Calculated properties

## Zr4Ta4Se3S (I4mm), on the lattice of Ti4Ta4Se3S
r2SCAN meta-GGA results
DOS within ~0.4 eV of EF: 0.457 states/eV per atom

## InGaZnO4 (P2/m), N on O's site next to a vacancy of Zn, an ordered alloy
HSE06 hybrid DFT results
remark: N_O–v_Zn can rearrange into a lower defect
binding energy (energy cost of separating the pair) for n-type limit, EF = Ec: -0.73 eV

## K2ZrGeS5 (Cmc21)
HSE06 hybrid DFT results
computed minimum direct energy gap: 1.78 eV
computed Eg (with SOC): 1.78 eV

## RbNiThS3 (Cmcm)
HSE06 hybrid DFT results
computed VBM–CBM gap: 2.29 eV

## Sc2MgZn3(10-10) slab (P-3m1), top layer a half-occupied layer of MgZn, then ScZn
r2SCAN meta-GGA results
change in distance of the outermost Mg atoms from the slab midplane on relaxation: -0.08 Å
change in distance of the outermost Zn atoms from the slab midplane on relaxation: -0.16 Å

## NdPt2Zn3 (P6/mmm)
GGA-PBEsol results
computed VBM–CBM gap: 0.00 eV

## non-crystalline Al-Hf-Sr-O (cation ratio Al:Hf:Sr = 55:40:5)
r2SCAN+rVV10 results
remark: a learned potential made the glass
Cahill-Pohl minimum thermal conductivity at 300 K: 1.1 W m⁻¹ K⁻¹
Cahill–Pohl κ_min in the high-temperature limit: 1.2 W m⁻¹ K⁻¹
compressional wave velocity: 5.65 km/s
transverse acoustic velocity: 2.99 km/s

## GaBiS2 (P2/c)
GGA-PBEsol results
Debye temperature (elastic): 216.9 K